Within r2SCAN+rVV10, AuK8I3Br4 in No. 166 is found to have an electrons per atom (filled shells, K 3p) of 6.0, a band centre from the valence band top (filled shells, K 3p) of -12.53 eV, an electrons per atom (filled shells, Au 5d) of 10, a band centre from the valence band top (filled shells, Au 5d) of -0.87 eV, an electrons per atom (filled shells, I 5p) of 5.7 and a band centre from the valence band top (filled shells, I 5p) of -0.94 eV.

Within r²SCAN, Ni9Sc2La in No. 166 is found to have an electrons per atom (filled shells, Ni 3d) of 8.8 and a band centre from the Fermi level (filled shells, Ni 3d) of -1.96 eV.

Ag4Ru6O19 in I23 was studied in r²SCAN, where its electrons per atom (filled shells, Ag 4d) equals 9.7, its band centre from the Fermi level (filled shells, Ag 4d) equals -2.24 eV, its electrons per atom (filled shells, Ru 4d) equals 5.6, its band centre from the Fermi level (filled shells, Ru 4d) equals -4.49 eV, its electrons per atom (filled shells, O 2p) equals 4.8 and its band centre from the Fermi level (filled shells, O 2p) equals -3.71 eV.

Within r²SCAN, AlZn2Mg5 in No. 194 is found to have an electrons per atom (filled shells, Zn 3d) of 10, a band centre from the Fermi level (filled shells, Zn 3d) of -7.61 eV, an electrons per atom (filled shells, Al 3p) of 3.9 and a band centre from the Fermi level (filled shells, Al 3p) of -2.85 eV.

LaY2GaC in P4/mmm was studied in r²SCAN, where its electrons per atom (filled shells, La 5d) equals 2.1, its electrons per atom (filled shells, La 4f) equals 0.2, its band centre from the Fermi level (filled shells, La 4f) equals -1.29 eV, its electrons per atom (filled shells, Y 4d) equals 1.8, its electrons per atom (filled shells, Ga 4s) equals 1.3 and its band centre from the Fermi level (filled shells, Ga 4s) equals -5.42 eV.

In2CeNaI6 in No. 146 was studied in r2SCAN+U, where its electrons per atom (filled shells, Ce 5d) equals 1.7, its electrons per atom (filled shells, Ce 4f) equals 1.2, its band centre from the valence band top (filled shells, Ce 4f) equals -0.31 eV, its electrons per atom (filled shells, In 5s) equals 2.0, its band centre from the valence band top (filled shells, In 5s) equals -2.54 eV and its electrons per atom (filled shells, In 5p) equals 0.9.

Within r2SCAN+rVV10, Cs2IF in No. 129 is found to have an electrons per atom (filled shells, Cs 5p) of 6.0, a band centre from the valence band top (filled shells, Cs 5p) of -6.35 eV, an electrons per atom (filled shells, I 5p) of 5.7, a band centre from the valence band top (filled shells, I 5p) of -0.22 eV, an electrons per atom (filled shells, F 2p) of 5.9 and a band centre from the valence band top (filled shells, F 2p) of -1.15 eV.

Pt5Ba12P in No. 12 was studied in r2SCAN+rVV10, where its electrons per atom (filled shells, Ba 5p) equals 6.0, its band centre from the Fermi level (filled shells, Ba 5p) equals -14.15 eV, its electrons per atom (filled shells, Pt 5d) equals 9.5, its band centre from the Fermi level (filled shells, Pt 5d) equals -2.99 eV, its electrons per atom (filled shells, P 3p) equals 5.0 and its band centre from the Fermi level (filled shells, P 3p) equals -2.00 eV.